{"formula": "TbDyCu2O2Se2", "sg": "P4mm", "xc": "r2SCAN meta-GGA", "formation energy [eV atom⁻¹]": -2.2}